First-principles data

Crystal	Functional	Remark	Harmonic (Allen-Feldman) thermal conductivity at 600 K [W/mK]
Se-Te-Sb glass (23 at.% Te and 5 at.% Sb, balance Se)	r2SCAN+rVV10	a learned potential made the glass; this method failed its lab check; its conductivities tend to be low	0.139